{"formula": "strontium chromium tungsten oxide Sr4Cr6WO16", "sg": "C2", "xc": "PBE+U", "cell volume (54 atoms) [Å³]": 963.9}
{"formula": "WOCl4", "sg": "I4", "xc": "r2SCAN+rVV10", "cell volume [Å³]": 275.2, "number of formula units Z": 2, "volume per atom [Å³]": 22.94}
{"formula": "Pd8Ge2Sb", "sg": "C2/m", "xc": "r2SCAN meta-GGA", "cell volume (Z = 2) [Å³]": 346.1}
{"formula": "lutetium chromium fluoride LuCrF6", "sg": "Fm-3m", "xc": "r2SCAN+U", "cell volume (32 atoms) [Å³]": 524.8}
{"formula": "Ga4PAsSb2", "sg": "P3m1", "xc": "PET-MAD-S 1.6 (machine-learned potential)", "cell volume [Å³]": 201.1, "number of atoms in the cell": 8}
{"formula": "Zn4S3Se", "sg": "P3m1", "xc": "Stillinger-Weber (force field)", "cell volume (16 atoms) [Å³]": 329.6}
{"formula": "AuLi intermetallic", "sg": "P63/mmc", "xc": "PBE+D3(BJ)", "cell volume [Å³]": 69.33, "number of formula units Z": 2}
{"formula": "strontium cobalt hydride Sr2CoH5", "sg": "I4mm", "xc": "DFT (PBEsol)", "cell volume [Å³]": 199.1, "number of formula units Z": 2, "volume per atom [Å³]": 12.44}
{"formula": "Al4As3InP2", "sg": "R3m", "xc": "r2SCAN+D3(BJ)-ATM", "cell volume (hexagonal axes, 30 atoms) [Å³]": 680.6, "volume per atom [Å³]": 22.69}
{"formula": "K3B6O10Cl", "sg": "R3m", "xc": "optB88-vdW", "cell volume (hexagonal axes, 60 atoms) [Å³]": 780.6, "volume per atom [Å³]": 13.01}
{"formula": "LaBi2Pb", "sg": "P4/mmm", "xc": "r2SCAN+rVV10", "cell volume (Z = 1) [Å³]": 123.3}
{"formula": "MoIr9 intermetallic", "sg": "P-6m2", "xc": "DFT (PBEsol)", "cell volume (Z = 1) [Å³]": 141.9}